Computed values

Formula  Symmetry  Method  net magnetization [μB per atom]
Cs2 Hf7 O15  C2/m, no. 12  DFT-r2SCAN  0.0